r2SCAN meta-GGA gives intermetallic Mg2AgAu4In (R-3m) an energy above hull (E_hull) of 20 meV/atom, a cohesive energy per atom of 3.18 eV atom⁻¹, a density of states at the Fermi level of 0.25 per eV per atom, a γ_band of 4.72 mJ/(mol K²), a ρ_calc of 12.21 g/cm³ and a formation energy per atom including spin-orbit coupling of -0.386 eV atom⁻¹. PBEsol+DMFT gives intermetallic Ti3Mg5 (Pmmm) an electronic specific heat coefficient of 40.616 mJ/(mol K²). r2SCAN meta-GGA predicts that calcium hafnium tin oxide (Ca2HfSnO6) (P21/c) has a S_vib at 50 K of 10 J/(mol K), a S_vib at 100 K of 46 J/(mol K), a S_vib at 200 K of 131 J/(mol K), a S_vib at 298 K of 203 J/(mol K), a S_vib at 600 K of 355 J/(mol K) and a S_vib at 1000 K of 478 J/(mol K). r2SCAN meta-GGA predicts that scandium cobalt silicide (Sc3Co2Si4) (C2/m) has an energy above hull (E_hull) of 24 meV/atom, a cohesive energy per atom of 5.23 eV atom⁻¹, a density of states at the Fermi level of 0.54 per eV per atom, a γ_band of 11.43 mJ/(mol K²) and a ρ_calc of 4.41 g/cm³. r2SCAN+rVV10 gives Sn3S (Pmm2) an energy above hull (E_hull) of 107 meV/atom, a cohesive energy per atom of 3.52 eV atom⁻¹, a density of states at the Fermi level of 0.34 per eV per atom, a γ_band of 3.20 mJ/(mol K²), a ρ_calc of 6.08 g/cm³ and a formation energy per atom including spin-orbit coupling of -0.149 eV atom⁻¹. r2SCAN meta-GGA predicts that Hf3Co2Zn3 (P-62m) has an energy above hull (E_hull) of 55 meV/atom, a cohesive energy per atom of 4.39 eV atom⁻¹, a density of states at the Fermi level of 0.62 per eV per atom, a γ_band of 11.76 mJ/(mol K²), a ρ_calc of 10.92 g/cm³ and a formation energy per atom including spin-orbit coupling of -0.277 eV atom⁻¹. r2SCAN meta-GGA predicts that Nb3GeN (Cmcm) has an energy above hull (E_hull) of 28 meV/atom, a cohesive energy per atom of 6.43 eV atom⁻¹, a density of states at the Fermi level of 0.40 per eV per atom, a γ_band of 4.70 mJ/(mol K²) and a ρ_calc of 8.38 g/cm³. r2SCAN meta-GGA predicts that CuGeAsS (R3m) has an energy above hull (E_hull) of 0.0 meV/atom, a cohesive energy per atom of 3.66 eV atom⁻¹, a density of states at the Fermi level of 0.03 per eV per atom, a γ_band of 0.32 mJ/(mol K²) and a ρ_calc of 5.04 g/cm³.